First-principles data

Crystal, Symmetry, System, observed, Functional, Remark, Result
copper tin telluride Cu5Sn2Te7, No. 5, "(100) slab, top layer Te, then Cu", -, r²SCAN+rVV10, -, mean tensile surface stress (τ_11 + τ_22)/2 0.1 N/m
C6H11AuCl2S3, No. 19, under uniaxial strain of +1% in the [001] direction, -, rVV10, -, electron band mass 1.76 mₑ
barium strontium silicide BaSr3Si6, No. 38, -, -, DFT-HSE06, doubtful: it includes the strain energy of another functional's geometry, mixing enthalpy with respect to Cmcm Sr2Si3 and Cmcm Ba2Si3 -1.962 meV per atom
beta-Li3PO4, No. 31, -, -, DFT-r2SCAN, -, main component V_zz of the EFG tensor at P 0.105 ×10²¹ V/m²; electric field gradient asymmetry η at the phosphorus nucleus 0.56
hafnium titanium oxide HfTiO4, No. 1, -, -, DFT-r2SCAN, -, band center of the strongest IR absorption 387 cm^-1; IR intensity of the most intense mode 989 km/mol; total integrated IR intensity 9720 km/mol; frequency of the highest polar LO mode 810 cm^-1
CaPdAl, Pbcm, "(001) surface, ending in half a plane of Al over CaPd", -, DFT-r2SCAN, -, surface formation energy 1.1 J/m^2
Ba2P2Se6, No. 14, "nitrogen dopant on a selenium site, lattice site 4e (0.15, 0.2, 0.96), growth environment where the defect forms most readily", -, r²SCAN+rVV10 with HSE06 band edges, -, defect formation energy with E_F halfway between the VBM and CBM 1.82 eV
InSb2Se, -, "isolated sheet, bilayer, one layer rotated by 180°, Sb directly above Se", -, optB86b-vdW, -, density of states N(E) averaged over approximately E_F ± 0.2 eV 0.418 states/eV per atom
strontium copper sulfide SrCu2S4, No. 88, -, -, DFT-PBEsol, -, formation energy from the elements -0.6 eV atom⁻¹
CdSeS, No. 31, -, -, DFT-r2SCAN, -, total magnetic moment per atom 0.0 Bohr magnetons per atom
calcium aluminum silicide Ca3Al2Si2, No. 71, CB electrons, -, r²SCAN with spin–orbit coupling, "The undoped crystal's own electrons and holes change the coefficient by 10 μV/K or more up to 10²¹ per cm³ at 300 K, up to 10²¹ at 600 K and up to 10²¹ at 900 K, and the second set's often at heavier doping and lower temperature too. Those values, of which some even have their sign reversed, hang on the overlap, and on giving electrons and holes the same relaxation time. r2SCAN can close a real gap. HSE06 gives these bands no gap", (S²σ/τ)_max at T = 900 K 0.27 ×10¹⁰ W/(m K² s)
delafossite AgInO2, -, "(11-20) slab, top layer AgInO2, then AgInO2", -, DFT-r2SCAN, -, surface formation energy 1.0 J/m^2
magnesium tantalum vanadium oxide Mg2Ta2VO8, No. 15, -, -, r²SCAN+U, -, C44 79.4 GPa; C55 64.2 GPa; C66 65.4 GPa; C15 15.1 GPa; C25 -1.5 GPa; C35 33.0 GPa
BiRhTe, P213, -, "BiRhTe (pyrite type): density = 10.61 g/cm³ (298 K, X-ray density)", DFT-r2SCAN, -, shear modulus G 59.6 GPa; Young modulus 150 GPa; Poisson's ratio ν 0.26; calculated density 10.3 g/cm^3; bulk modulus (K) 103 GPa; universal anisotropy factor A_U 0.20
rubidium neptunium sulfide Rb5NpS6, No. 12, -, -, r²SCAN+rVV10, -, E_hull 118 meV per atom; E_coh 3.59 eV atom⁻¹; calculated density 3.74 g/cm^3; DFT+SOC formation energy -1.321 eV atom⁻¹
potassium lanthanum telluride KLa4Te5, No. 71, -, -, r²SCAN+rVV10, -, σ_abs/V for a small spherical nanoparticle in water at λ = 400–700 nm 8.9 μm²/μm³; σ_abs/V for a small spherical nanoparticle in water at λ = 700–1350 nm 20 μm²/μm³